DFT results

1. B2 ScCu (Pm-3m): HSE06+D3 conventional cell volume 32.58 Å³, number of formula units Z 1
2. triclinic InCuSiTe3Se (P1, triclinic): PBEsol volume of the conventional unit cell (7 atoms) 195.4 Å³
3. hexagonal cesium orthoborate (P6_3/m, hexagonal): MACE-MPA-0+D3(BJ) (machine-learned potential) unit-cell volume 405.3 Å³, number of formula units Z 2, volume per atom 28.95 Å³
4. orthorhombic Nb2SbO7F (Amm2, orthorhombic): PBE cell volume (22 atoms) 274.2 Å³